{"compound": "potassium indium sulfide (KInS₂)", "space_group": "I4̄2d, #122", "method": "r2SCAN+rVV10", "magnetic moment [μB per formula unit]": 0.00}